Computed values

PET-OMat-S (machine-learned potential) gives ordered Zr2Sn0.75Ge0.25 (I4mm) a unit cell volume of 537.0 Å³, a number of atoms in the cell of 24 and a volume per atom of 22.37 Å³.

r2SCAN+rVV10 predicts that LiGaS2 (I-42d) has a unit-cell volume of 315.5 Å³ and a number of atoms in the cell of 16.

r2SCAN meta-GGA predicts that pyrite CuS2 has a conventional cell volume (12 atoms) of 193.6 Å³.

r2SCAN meta-GGA predicts that Co3NiPt5 (Cmcm) has a unit cell volume (Z = 4) of 487.8 Å³.

vdW-DF3-opt1 gives ordered Mg0.5Hg0.5SnP2 (I-4) a unit cell volume of 404.3 Å³, a number of atoms in the cell of 16 and a volume per atom of 25.27 Å³.

LAK gives SnTi2O (Cmmm) a unit-cell volume of 131.1 Å³, a number of formula units Z of 2 and a volume per atom of 16.39 Å³.

HSE06 hybrid DFT predicts that Li2CdSnS4 (Pmn21) has a unit cell volume of 365.6 Å³ and a number of atoms in the cell of 16.

DFT-LDA gives AgHg2InSe3S (Cm) a volume of the conventional unit cell (16 atoms) of 424.7 Å³.

PET-MAD-S 1.6 (machine-learned potential) predicts that CsReN2F2 (C2/c) has a cell volume V (Z = 4) of 466.6 Å³.

MACE-MPA-0 (machine-learned potential) gives YInAlN3 (C2/m) a volume of the conventional unit cell of 296.5 Å³ and a number of atoms in the cell of 24.

DFT (PBEsol) gives IrNiCu5 (Cm) a cell volume of 163.4 Å³, a number of atoms in the cell of 14 and a volume per atom of 11.67 Å³.

DFT (PBEsol) gives ordered Zn0.75Hg0.25Se (Cm) a conventional cell volume (16 atoms) of 381.8 Å³.

r2SCAN+rVV10 gives YSc2Sb (Cmcm) a unit-cell volume of 413.9 Å³ and a number of atoms in the cell of 16.

PET-OMat-S (machine-learned potential) gives Ni5AuInCo (Immm) a unit cell volume of 206.2 Å³ and a number of formula units Z of 2.

r2SCAN+U gives CuMg3V16O36 (P1) a conventional cell volume (Z = 1) of 649.0 Å³.

PBE+D3(BJ) predicts that TaSe2 (P63/mmc) has a volume of the unit cell of 129.0 Å³ and a number of atoms in the cell of 6.